With r2SCAN+rVV10, we obtain for Cs2PbCl6(110) (Fm-3m) with a Dy2O3(110) (Ia-3) overlayer an interfacial work of separation of 0.37 J m⁻², a shortest interatomic distance across the interface of 2.73 angstrom and an interfacial dipole shift of -1.03 eV.
With r2SCAN+rVV10, we obtain for La6Ge2AsS3 in C2/m, no. 12 an absolute value of the nuclear quadrupole coupling constant of arsenic of 14.0 MHz and a highest-frequency As NQR line of 7.30 MHz.